First-principles data

cubic KNbWO₆ (F4̄3m), temperature: 600 by self-consistent phonons (a learned potential corrected by r²SCAN+U, on DFT's structure as the potential relaxed it when warm) => SCPH vibrational Helmholtz free energy at T = 600 K (r2SCAN+U-corrected ML potential) -55.8 meV per atom, S_vib at 600 K (SCPH, r2SCAN+U-corrected MLIP) 307.8 J/(mol K), anharmonicity measure σ without zero-point motion at 600 K from SCPH with an r2SCAN+U-corrected potential 0.58